Compound, Symmetry, Method, Enthalpy of formation [eV/atom]
zinc molybdenum telluride ZnMo3Te4, P1, r2SCANh, -0.30
scandium hafnium nitride Sc4Hf2N5, C2/m, DFT-r2SCAN, -1.95